Calculated properties

Compound & Space group & Functional & Result & experimental value \\
\hline
NiO$_3$V & #9 & r²SCAN+U & mass density 5.31 g/cm3 & - \\
double perovskite AgAsCl$_6$Cs$_2$ & - & r²SCAN & mass density 3.86 g/cm3; formation energy ΔE$_{cp}$ relative to the most competing phases 1 meV/atom; cohesion energy 2.92 eV/atom & - \\
IrSi$_2$Th & #63 & r²SCAN & mass density 10.62 g/cm3; formation energy ΔE$_{cp}$ relative to the most competing phases -9 meV/atom; cohesion energy 6.65 eV/atom; DOS at the Fermi level 0.40 per eV per atom & - \\
Bi$_3$La$_2$Li$_3$ & #166 & r²SCAN+rVV10 & mass density 7.05 g/cm3; formation energy ΔE$_{cp}$ relative to the most competing phases -1 meV/atom; cohesion energy 3.61 eV/atom; DOS at the Fermi level 0.00 per eV per atom & - \\
LaAuAs2 & P21/m & r²SCAN & mass density 8.82 g/cm3; formation energy ΔE$_{cp}$ relative to the most competing phases 4 meV/atom; cohesion energy 4.21 eV/atom; DOS at the Fermi level 0.10 per eV per atom & - \\
Cl$_6$GdLiRb$_2$ & #225 & r²SCAN+rVV10 & mass density 3.33 g/cm3; formation energy ΔE$_{cp}$ relative to the most competing phases 16 meV/atom; cohesion energy 4.00 eV/atom & - \\
TiIrBi & F-43m & r²SCAN+D4 & mass density 12.22 g/cm3; formation energy ΔE$_{cp}$ relative to the most competing phases 80 meV/atom & - \\
BaCu2O4 & Cmmm & r²SCAN & mass density 4.98 g/cm3; formation energy ΔE$_{cp}$ relative to the most competing phases -69 meV/atom; cohesion energy 4.47 eV/atom & - \\
CrEu$_2$O$_6$Ta & #225 & r²SCAN+U & mass density 8.57 g/cm3; formation energy ΔE$_{cp}$ relative to the most competing phases 14 meV/atom; DOS at the Fermi level 0.08 per eV per atom & - \\
NbSn2 & Fddd & r²SCAN+rVV10 & mass density 8.21 g/cm3; formation energy ΔE$_{cp}$ relative to the most competing phases -24 meV/atom; cohesion energy 4.73 eV/atom; DOS at the Fermi level 0.53 per eV per atom & density 8.08 g/cm³ \\
Ga$_2$Ni$_2$SbZn & #164 & PBE & mass density 7.02 g/cm3; formation energy ΔE$_{cp}$ relative to the most competing phases 53 meV/atom; cohesion energy 3.35 eV/atom; DOS at the Fermi level 0.38 per eV per atom & - \\
CoFe$_2$NPd & #123 & r²SCAN & mass density 8.59 g/cm3; formation energy ΔE$_{cp}$ relative to the most competing phases 28 meV/atom; cohesion energy 4.73 eV/atom; DOS at the Fermi level 0.53 per eV per atom & - \\
AlH$_6$KMg & #139 & r²SCAN & mass density 1.52 g/cm3; cohesion energy 2.45 eV/atom & - \\
strontium cobalt tungstate & #12 & r²SCAN+U & mass density 6.83 g/cm3; formation energy ΔE$_{cp}$ relative to the most competing phases -38 meV/atom & - \\
As$_3$Sb & #146 & r²SCAN+rVV10 & mass density 5.59 g/cm3; formation energy ΔE$_{cp}$ relative to the most competing phases 52 meV/atom; cohesion energy 2.95 eV/atom & - \\
KLiTe$_2$Zn & #119 & r²SCAN & mass density 4.24 g/cm3; formation energy ΔE$_{cp}$ relative to the most competing phases -11 meV/atom; cohesion energy 2.70 eV/atom & - \\
platinum(IV) fluoride & #64 & r²SCAN+rVV10 & mass density 7.71 g/cm3; formation energy ΔE$_{cp}$ relative to the most competing phases 72 meV/atom; cohesion energy 3.32 eV/atom & PtF4 (Fdd2): density 7.08 g/cm³ \\
TaBr3 & P-62m & r²SCAN+rVV10 & mass density 6.09 g/cm3; formation energy ΔE$_{cp}$ relative to the most competing phases 125 meV/atom; cohesion energy 4.10 eV/atom & - \\
CoSi$_2$Ta$_2$ & #127 & PBE & mass density 11.08 g/cm3; formation energy ΔE$_{cp}$ relative to the most competing phases 176 meV/atom; cohesion energy 6.56 eV/atom; DOS at the Fermi level 0.92 per eV per atom & - \\
AgCuHgI$_4$ & #82 & r²SCAN & mass density 5.75 g/cm3; formation energy ΔE$_{cp}$ relative to the most competing phases 2 meV/atom; cohesion energy 2.05 eV/atom & - \\
Ni$_8$Ta & #139 & r²SCAN & mass density 10.76 g/cm3; formation energy ΔE$_{cp}$ relative to the most competing phases 24 meV/atom; cohesion energy 5.15 eV/atom; DOS at the Fermi level 1.07 per eV per atom & - \\
Na$_6$OTe$_2$ & #164 & r²SCAN & mass density 3.25 g/cm3; formation energy ΔE$_{cp}$ relative to the most competing phases 22 meV/atom; cohesion energy 2.72 eV/atom & - \\
CaHgNa$_2$ & #99 & r²SCAN+rVV10 & mass density 3.78 g/cm3; formation energy ΔE$_{cp}$ relative to the most competing phases 57 meV/atom; cohesion energy 1.56 eV/atom; DOS at the Fermi level 0.50 per eV per atom & - \\
Li$_2$Pd$_2$Sn & #166 & r²SCAN & mass density 7.36 g/cm3; formation energy ΔE$_{cp}$ relative to the most competing phases 37 meV/atom; cohesion energy 3.47 eV/atom; DOS at the Fermi level 0.31 per eV per atom & - \\
O$_6$PdRa$_2$Zr & #160 & r²SCAN & mass density 8.08 g/cm3; formation energy ΔE$_{cp}$ relative to the most competing phases 1 meV/atom; cohesion energy 5.54 eV/atom & - \\
HgSSeTl & #5 & r²SCAN+rVV10 & mass density 7.55 g/cm3; formation energy ΔE$_{cp}$ relative to the most competing phases 35 meV/atom; cohesion energy 2.49 eV/atom & - \\
potassium cyanide & #12 & r²SCAN & mass density 1.87 g/cm3; cohesion energy 4.77 eV/atom & KCN (Fm-3m): density 1520 kg/m³ (289 K) \\
L12 Co$_3$Ti & - & r²SCAN & mass density 8.08 g/cm3; cohesion energy 4.88 eV/atom; DOS at the Fermi level 0.85 per eV per atom & - \\
ordered Zr$_{0.5}$Ti$_{0.5}$Al$_3$ & #225 & r²SCAN & mass density 3.83 g/cm3; formation energy ΔE$_{cp}$ relative to the most competing phases 43 meV/atom; cohesion energy 4.43 eV/atom; DOS at the Fermi level 0.50 per eV per atom & - \\
C$_3$Mg$_2$O$_3$Ti$_4$ & #51 & r²SCAN & mass density 4.54 g/cm3; formation energy ΔE$_{cp}$ relative to the most competing phases 67 meV/atom; cohesion energy 6.39 eV/atom; DOS at the Fermi level 0.16 per eV per atom & - \\
CrInO$_6$Te & #102 & r²SCAN & mass density 6.34 g/cm3; formation energy ΔE$_{cp}$ relative to the most competing phases 40 meV/atom; cohesion energy 4.49 eV/atom & - \\
F$_4$Hg$_2$Zn & #15 & r²SCAN+rVV10 & mass density 8.34 g/cm3; formation energy ΔE$_{cp}$ relative to the most competing phases 66 meV/atom; cohesion energy 2.80 eV/atom & - \\